Calculated properties

| Formula | Symmetry | Functional | Hyperbolic spectral bandwidth Δ(ħω) [eV] | ⟨ε2^inter⟩ (800–2500 nm) |
|---|---|---|---|---|
| Sr2CuZn7 | P-4m2 | DFT-r2SCAN | 0.00 | 37 |
| Ti6Ga2As | P-62m | DFT-r2SCAN | 0.00 | 34 |
| Fe2Co | Cmmm, No. 65 | DFT-r2SCAN | 0.00 | 25 |
| La2Pd2Cu | Immm, No. 71 | DFT-r2SCAN | 0.00 | 32 |
| Sc2MgNb | P4/mmm, No. 123 | DFT-r2SCAN | 0.00 | 37 |
| ScHf2Al2 | P4/mbm, No. 127 | DFT-r2SCAN | 0.00 | 28 |
| PdPt3Al4 | R3, No. 146 | DFT-r2SCAN | 0.00 | 27 |
| BaIrInGe | P4/nmm, No. 129 | DFT-r2SCAN | 0.23 | 23 |
| MgCuAl | Amm2, No. 38 | DFT-r2SCAN | 0.00 | 81 |
| Sn3Se | Pmm2, No. 25 | r2SCAN+rVV10 | 0.00 | 34 |
| MgAu3Al2 | P4/mmm | DFT-r2SCAN | 0.00 | 46 |
| Ca3Mg4 | P63/m | DFT-r2SCAN | 0.00 | 36 |